First-principles data

1. Ti₄BN₃ (space group Pm3̄m): r2SCAN lowest optical phonon at the zone centre (negative if imaginary) 265.9 cm⁻¹, mean linear thermal expansion coefficient at 300 K 6.798 10⁻⁶/K, mean Grüneisen parameter at 300 K 1.780, heat capacity at constant pressure at 300 K 146.24 J/(mol K), entropy at 298.15 K 111.92 J/(mol K)
2. Sr₂CaS₃ (space group P3̄m1): PET-OMAD-S (machine-learned potential) lowest optical phonon at the zone centre (negative if imaginary) 90.75 cm⁻¹, mean linear thermal expansion coefficient at 300 K 14.02 10⁻⁶/K, thermal expansion coefficient across the c axis at 300 K 12.96 10⁻⁶/K, thermal expansion coefficient along the c axis at 300 K 16.16 10⁻⁶/K, mean Grüneisen parameter at 300 K 1.483, heat capacity at constant pressure at 300 K 143.58 J/(mol K)
3. Heusler TiNi2Ga (space group Fm-3m): PET-OMAD-S (machine-learned potential) lowest optical phonon at the zone centre (negative if imaginary) 120.0 cm⁻¹, mean linear thermal expansion coefficient at 300 K 14.38 10⁻⁶/K, mean Grüneisen parameter at 300 K 2.304, heat capacity at constant pressure at 300 K 96.52 J/(mol K), entropy at 298.15 K 132.20 J/(mol K)
4. PtPd₂Mg (space group P4/mmm): PBEsol lowest optical phonon at the zone centre (negative if imaginary) 129.6 cm⁻¹, mean linear thermal expansion coefficient at 300 K 11.09 10⁻⁶/K, mean Grüneisen parameter at 300 K 2.110, heat capacity at constant pressure at 300 K 98.60 J/(mol K), entropy at 298.15 K 139.56 J/(mol K)